Simulation summary

GGA-PBEsol predicts that CoFe2Cu2 [P2/m] (remark: doubtful: the cell and its end members may not have kept one structure) has an energy of mixing from CoCu4 and CoFe4 in the R-3m structure of 77.6 meV/atom.